First-principles data

At the DFT-PBEsol level, tetragonal AlBAs₂ [P4̄m2, No. 115] shows a volumetric mass density of 4.318 g/cm^3, an average nearest-neighbor distance of 2.216 angstrom, a unit cell dimension a of 3.646 angstrom and a lattice parameter c of 5.428 angstrom.

At the DFT-r2SCAN level, monoclinic K₄CuO₄ [C2/m, No. 12] shows a volumetric mass density of 2.96 g/cm^3, a formation energy ΔE_cp relative to the most competing phases of 29 meV per atom and an atomization energy per atom of 3.24 eV per atom.

At the r2SCAN+U level, monoclinic BaFeO₂ [C2/c, No. 15] shows a volumetric mass density of 5.63 g/cm^3 and a formation energy ΔE_cp relative to the most competing phases of 66 meV per atom.

According to r2SCAN+rVV10, orthorhombic AsF₃ [P2₁2₁2₁, No. 19] has a volumetric mass density of 3.50 g/cm^3 and an atomization energy per atom of 3.72 eV per atom.

At the DFT-r2SCAN level, ZrNbRu2 [Fm-3m] shows a volumetric mass density of 9.72 g/cm^3, an atomization energy per atom of 6.63 eV per atom and a total density of states (TDOS) at E_F of 0.78 per eV per atom.

According to DFT-r2SCAN, tetragonal PrPaB₄C₄ [P4/m, No. 83] has a volumetric mass density of 7.13 g/cm^3, a formation energy ΔE_cp relative to the most competing phases of 71 meV per atom and a total density of states (TDOS) at E_F of 0.24 per eV per atom.

At the r2SCAN+rVV10 level, half-Heusler YNiSb shows a volumetric mass density of 7.13 g/cm^3, a formation energy ΔE_cp relative to the most competing phases of -60 meV per atom and an atomization energy per atom of 5.01 eV per atom.

According to rev-vdW-DF2, Pd2OCl2 [I41/amd] has a volumetric mass density of 4.98 g/cm^3 and a formation energy ΔE_cp relative to the most competing phases of 43 meV per atom.